Calculated properties

* Pd2Au (Immm): r2SCAN unit-cell volume 94.56 Å³, number of atoms in the cell 6
* orthorhombic La5Al12 (Immm): r2SCAN unit-cell volume (34 atoms) 823.1 Å³